First-principles data

monoclinic LiAlP₂Se₆ (space group C2) by r2SCAN+rVV10 -> average Bader charge of Li 0.89 e, average Bader charge of Al 2.20 e, average Bader charge of P 0.40 e, average Bader charge of Se -0.65 e
orthorhombic Y₄Pd₃Cu (space group Pmm2) by DFT (r2SCAN) -> Y 4d PDOS at E_F (states/eV/Y atom) 0.84, Pd 4d PDOS at E_F (states/eV/Pd atom) 0.10, Cu 3d PDOS at E_F (states/eV/Cu atom) 0.062
monoclinic Sr₂Hf₃O₈(100) surface (space group C2/m), Sr-terminated, with 4 O beneath by DFT (r2SCAN) -> outward relaxation of surface Sr atoms relative to the slab center -0.34 Å
GdRhBr6 (space group C2) by r2SCAN+rVV10 -> cell volume per atom 29.8 Å^3/atom
monoclinic Cd₅ZnO₆ (space group C2/m) by r2SCAN with spin–orbit coupling (remark: The undoped crystal's own electrons and holes change the coefficient by 10 μV/K or more up to 10¹⁹ per cm³ at 300 K, up to 10²⁰ at 600 K and up to 10²⁰ at 900 K, and the second set's often at heavier doping and lower temperature too. Those values, of which some even have their sign reversed, hang on the gap, and on giving electrons and holes the same relaxation time. r2SCAN usually makes a gap too narrow. HSE06 gives these bands a gap of 1.02 eV) -> intrinsic electrical conductivity in the most conductive direction divided by the relaxation time at 300 K 0.10 ×10¹⁸ per Ω m s, intrinsic electrical conductivity in the most conductive direction divided by the relaxation time at 600 K 1.6 ×10¹⁸ per Ω m s, intrinsic electrical conductivity in the most conductive direction divided by the relaxation time at 900 K 4.4 ×10¹⁸ per Ω m s, undoped σ/τ along the second-best conducting axis at 300 K 0.095 ×10¹⁸ per Ω m s, undoped σ/τ along the second-best conducting axis at 600 K 1.5 ×10¹⁸ per Ω m s, undoped σ/τ along the second-best conducting axis at 900 K 4.3 ×10¹⁸ per Ω m s
Mn4PtB4 (space group Immm) by DFT (r2SCAN) -> cell volume per atom 9.5 Å^3/atom
triclinic TmWO₄Cl (space group P-1), absolute temperature 300 K by DFT (r2SCAN) -> lattice thermal conductivity along the a axis 2.4 W/m·K, b-axis lattice thermal conductivity 2.7 W/m·K, κ_ph ∥ c 2.5 W/m·K
monoclinic MgV₂Se₄ (space group C2/m) by DFT (r2SCAN) -> net magnetic moment μ 0.57 μ_B/atom
monoclinic K₃TlNp₂S₆ (space group C2/m) by r2SCAN+rVV10 -> average Bader volume per K atom 21.4 Å^3, average Bader volume per Tl atom 30.0 Å^3, average Bader volume per Np atom 19.7 Å^3, average Bader volume per S atom 32.5 Å^3
triclinic C₂₂H₂₄N₂O₆ (space group P-1) by r2SCAN+rVV10 -> G-modulus 6.7 GPa, Young's modulus of elasticity 17.6 GPa, transverse contraction ratio 0.31, crystallographic density D_x 1.56 g cm⁻³, bulk modulus −V(∂P/∂V) 14.6 GPa, universal anisotropy 5.6
rhombohedral Cu₂NiV₂O₇ (space group R-3c), temperature: 300 by Boltzmann equation in PET-OMat, on a structure that the potential relaxed and DFT didn't -> relative weight of the Wigner coherence term in κ_lat at 300 K (BTE with an ML interatomic potential) 14.03 %, 4ph share of the total scattering rate of heat-carrying phonons at 300 K (phonon BTE with an ML potential) 15.1 %, phonon mean free path at 50% cumulative lattice thermal conductivity at 300 K (BTE, machine-learning potential) 23.4 nm, phonon thermal conductivity along a at 300 K from the BTE with MLIP force constants 2.35 W/m·K, bb component of the lattice thermal conductivity tensor at 300 K (BTE with MLIP force constants) 2.35 W/m·K, c-axis phonon thermal conductivity κ_ph at T = 300 K (Boltzmann transport equation, MLFF) 2.35 W/m·K
bct In (101)/hexagonal MoS₂ (0001) stack by r2SCAN+rVV10 -> d_min (film–substrate) 3.01 Å, interface dipole Δ -0.754 eV